{"formula": "C28H16Cd2N4O8", "sg": "P-1, no. 2", "xc": "r2SCAN+rVV10", "volume of the conventional unit cell [Å³]": 594.5, "number of formula units Z": 1, "volume per atom [Å³]": 10.25}
{"formula": "NaOsO3", "sg": "Im-3, no. 204", "xc": "r2SCAN", "volume of the unit cell [Å³]": 438.4, "number of formula units Z": 8}
{"formula": "Na2NpGeTe4", "sg": "P2/m, no. 10", "xc": "r2SCAN+rVV10", "volume of the conventional unit cell [Å³]": 244.2, "number of atoms in the cell": 8}
{"formula": "NbWMoO9", "sg": "P3m1, no. 156", "xc": "HSE06", "unit cell volume [Å³]": 172.4, "number of atoms in the cell": 12}
{"formula": "CaCu2O2", "sg": "I41/amd", "xc": "PBE", "volume of the conventional unit cell (20 atoms) [Å³]": 272.4}
{"formula": "rocksalt SnTe", "xc": "PBEsol", "volume of the unit cell [Å³]": 247.5, "number of atoms in the cell": 8}
{"formula": "Ba2PbScTi2O9", "sg": "P-3m1, no. 164", "xc": "HSE06", "unit-cell volume (Z = 1) [Å³]": 194.9}
{"formula": "KNaTl2O2", "sg": "Cm", "xc": "r2SCAN", "conventional cell volume (12 atoms) [Å³]": 264.3, "volume per atom [Å³]": 22.03}
{"formula": "TaGeP", "sg": "P4/nmm, no. 129", "xc": "PBEsol", "unit cell volume [Å³]": 93.59, "number of atoms in the cell": 6, "volume per atom [Å³]": 15.60}
{"formula": "Ca23PbW7PoO48", "sg": "P-1, no. 2", "xc": "r2SCAN", "conventional cell volume [Å³]": 1043, "number of formula units Z": 1}
{"formula": "GaAl4As5", "sg": "I-4, no. 82", "xc": "MACE-MPA-0+D3(BJ) (machine-learned potential)", "cell volume [Å³]": 456.0, "number of formula units Z": 2, "volume per atom [Å³]": 22.80}
{"formula": "Co2MnSn", "sg": "Fm-3m, no. 225", "xc": "r2SCAN", "volume of the conventional unit cell (Z = 4) [Å³]": 210.7, "volume per atom [Å³]": 13.17}